Mg$_2$AuAg (space group Fm$\bar{3}$m), I4/mmm starting geometry / DFT (r2SCAN) / density of states within about 0.2 eV of the Fermi level 0.262 states/eV per atom / mean Fermi velocity 13.07 10⁵ m/s / Drude plasma energy (mean over directions) 8.340 eV / resistivity times mean free path, ρλ (mean over directions) 9.658 10⁻¹⁶ Ω m² / energy relative to the Fm-3m structure -2.53 meV/atom
NaGaH$_4$ (sodium tetrahydridogallate) (space group Cmcm) / r2SCAN shifted to the HSE06 gap / refractive index at long wavelengths 1.67 / electronic permittivity 2.78 / refractive index at 589 nm 1.70 / birefringence at long wavelengths 0.038 / birefringence at 589 nm 0.042 / Abbe number 29
(H$_3$O)$_2$H$_2$P$_2$O$_6$ (space group Pccn) / hybrid DFT (HSE06) / theoretical least direct gap 7.69 eV / theoretical band gap with spin-orbit coupling 7.45 eV
Ta$_4$Nb$_3$Co$_6$ (space group R$\bar{3}$m) / DFT (r2SCAN) / formation energy -0.10 eV/atom
AlCu (space group P6/mmm), +2.4% uniaxial strain along [1-100] / EAM (force field) / energy relative to the unstrained cell 2.440 meV/atom / uniaxial stress, positive in tension 2.212 GPa
NdOCl (neodymium oxide chloride) (space group P4/nmm), O antisite on the Cl site / r2SCAN with HSE06 band edges / emission width at 300 K (electron capture at charge 0) 0.65 eV
Sc$_6$GaSn$_2$ (space group P$\bar{6}$2m) / DFT (r2SCAN) / states at the Fermi level per eV per atom of its element (Sc 3d) 0.60 / states at the Fermi level per eV per atom of its element (Ga 4s) 0.009 / states at the Fermi level per eV per atom of its element (Ga 4p) 0.087 / states at the Fermi level per eV per atom of its element (Sn 5s) 0.005 / states at the Fermi level per eV per atom of its element (Sn 5p) 0.11
InGeTe$_3$ (space group R$\bar{3}$), at 300 kelvin / r2SCAN+rVV10 / median speed (heat carriers along the worst direction) 1.1 km/s / median lifetime (heat carriers along the worst direction) 51 ps
HgMg4S5 (space group I-4), +4.5% uniaxial strain along [110] / HSE12 / theoretical band gap 3.64 eV
WMoS4 (space group P-6m2), (0001) surface / r2SCAN+rVV10 / surface energy 0.19 J/m2
Ag$_2$HgSI$_2$ (space group Cmc2$_1$) / r2SCAN+rVV10 / bulk modulus 30 GPa
RaZnOS (space group Cmcm) / DFT (r2SCAN) / hole mass (along c) 0.37 m_e / hole mass (along b) 1.6 m_e / hole mass (along a) 2.6 m_e